Calculated properties

zinc blende BeO was studied in SevenNet-0 (machine-learned potential), where its unit cell volume equals 55.90 Å³, its number of formula units Z equals 4 and its volume per atom equals 6.987 Å³.

Within r2SCAN+rVV10, LuAlO3 [R3c, #161] is found to have a unit cell volume (hexagonal axes, 30 atoms) of 296.4 Å³.

Al2B3N5 [C2, #5] was studied in PBEsol, where its unit cell volume (Z = 2) equals 150.7 Å³ and its volume per atom equals 7.536 Å³.

ScAuIn [P6_3/mmc, #194] was studied in r2SCAN, where its unit cell volume equals 121.0 Å³ and its number of formula units Z equals 2.

RuCo [P2/m, #10] was studied in PET-OMat-S (machine-learned potential), where its unit cell volume equals 73.49 Å³ and its number of formula units Z equals 3.

Within PET-OMAD-S (machine-learned potential), zircon-type ZrSiO4 is found to have a unit cell volume (24 atoms) of 261.7 Å³.

Within PET-OMAD-S (machine-learned potential), VWC [P31m, #157] is found to have a unit cell volume (Z = 3) of 103.4 Å³.

Fe4TiSi3 [P4/mmm, #123] was studied in MACE-MPA-0 (machine-learned potential), where its unit cell volume equals 86.63 Å³ and its number of formula units Z equals 1.

GaAlAsSb [R3m, #160] was studied in PBE+D3, where its unit cell volume (hexagonal axes, 12 atoms) equals 319.6 Å³.

Within PBEsol, ThAu2 [P6/mmm, #191] is found to have a unit cell volume (Z = 1) of 65.77 Å³ and a volume per atom of 21.92 Å³.

Within PBEsol, ordered Ga0.25Al0.75N [P-43m, #215] is found to have a unit cell volume of 85.58 Å³ and a number of atoms in the cell of 8.

Within PET-OMAD-S+D3(BJ) (machine-learned potential), Sr2TeI2 [P-3m1] is found to have a unit cell volume of 190.5 Å³ and a number of atoms in the cell of 5.